compound; space group; system; theory; formation energy of the unrelaxed defect [eV]; change in net magnetisation [μB]
GeSb4S7; P21/m; neutral sulfur vacancy, in the sulfur-rich limit, 2e position at fractional coordinates 0.01, 0.25, 0.61; r²SCAN+rVV10; 2.05; 0.0